First-principles data

1. BeCdSn<sub>2</sub>As<sub>4</sub> (I-4): TPSSh calculated direct band gap 0.689 eV
2. V<sub>4</sub>InGeN<sub>2</sub> (P-6m2): r2SCAN shortest V–N bond length 2.02 Å, shortest V–Ge bond length 2.66 Å, shortest V–In bond length 2.93 Å
3. NiZr2N2 (I4/mmm): r2SCAN average volume per atom 12 A^3/atom
4. CuHgInTe<sub>3</sub> (Cm): r²SCAN + spin-orbit coupling (remark: The undoped crystal's own electrons and holes change the coefficient by 10 μV/K or more up to 10¹⁹ per cm³ at 300 K, up to 10¹⁹ at 600 K and up to 10²⁰ at 900 K, and the second set's often at heavier doping and lower temperature too. Those values, of which some even have their sign reversed, hang on the gap, and on giving electrons and holes the same relaxation time. r2SCAN usually makes a gap too narrow. HSE06 gives these bands a gap of 0.34 eV) Seebeck coefficient α without doping (third most conductive axis, T = 300 K) -102 uV/K, Seebeck coefficient α without doping (third most conductive axis, T = 600 K) -96 uV/K, Seebeck coefficient α without doping (third most conductive axis, T = 900 K) -100 uV/K
5. CdAl4Sb4S (R3m): HSE06 + spin-orbit coupling intrinsic Seebeck coefficient at 600 K -273 uV/K, intrinsic Seebeck coefficient at 900 K -218 uV/K
6. Ta<sub>4</sub>N<sub>5</sub> (I4/m): PBEsol minimum eigenvalue of the electron-phonon resistivity tensor ρ<sub>e</sub>-ph at 300 K 18.15 μΩ·cm, maximum-to-minimum directional resistivity ratio 3.74, phonon contribution to the electrical resistivity at 77 K (Ziman formula) 5.44 μΩ·cm, temperature coefficient of resistivity (TCR) due to electron-phonon scattering at 300 K 0.390 % per K, Drude scattering time τ at 300 K 4.6 fs, unscreened plasma energy ħω_p calculated with the PBEsol functional 5.45 eV
7. Ge<sub>5</sub>S<sub>4</sub>Te (R-3m): PET-OMat-S (machine-learned potential) C44 49.88 GPa, ν<sub>VRH</sub> 0.249, polycrystalline longitudinal sound velocity 4.632 km s⁻¹, polycrystalline transverse sound velocity 2.680 km s⁻¹, Θ<sub>D</sub> (elastic) 318.9 K
8. Sr6AsN (C2/m), -3% uniaxial strain along [100]: HSE06 electronic density of states near the Fermi level (within about 0.2 eV) 0.647 states/eV per atom, E<sub>strain</sub> 3.628 meV per atom, uniaxial tensile stress (negative in compression) -0.850 GPa
9. Na<sub>2</sub>Mn<sub>2</sub>(C<sub>2</sub>O<sub>4</sub>)(SO<sub>3</sub>)<sub>2</sub>·2H<sub>2</sub>O (C2/c): r²SCAN+U+rVV10 hole effective mass along the b axis 14 m0, c-axis hole mass m<sub>h</sub>,c 19 m0
10. C<sub>12</sub>H<sub>12</sub>Br<sub>3</sub>N<sub>2</sub>Sb (P-1): r²SCAN+rVV10 energy above the hull (EAH) 186 meV per atom, cohesive energy (E<sub>coh</sub>) 4.71 eV/atom, density ρ 2.40 g/cm^3, formation enthalpy with spin-orbit coupling -0.125 eV/atom
11. Au<sub>6</sub>PNbS<sub>8</sub> (P-4m2): PBEsol average volume per atom 27 A^3/atom
12. Ba<sub>2</sub>ZnAl<sub>4</sub>Ge<sub>3</sub> (P-4m2): r2SCAN Zn quadrupolar coupling magnitude 14.4 MHz, highest pure quadrupole resonance frequency of zinc 4.33 MHz
13. SrPd<sub>4</sub>O<sub>8</sub> (R-3m): r2SCAN G-modulus 38.3 GPa, Young modulus 99.8 GPa, Poisson's coefficient ν 0.30, density ρ 5.37 g/cm^3, bulk modulus 77.2 GPa, universal elastic anisotropy (A<sub>U</sub>) 1.9
14. MgAg<sub>2</sub>In<sub>2</sub> (P-3m1): r2SCAN average volume per atom 21 A^3/atom
15. Cl8 Cs1 Cu2 Pt1 (R-3, rhombohedral): r²SCAN+U+rVV10 calculated electronic band gap E<sub>g</sub> with SOC included 0.00 eV
16. Ca<sub>2</sub>MgSn (Fm-3m): r2SCAN ε″ (interband, 3 eV) 11, ε″ (interband, 5 eV) 4.3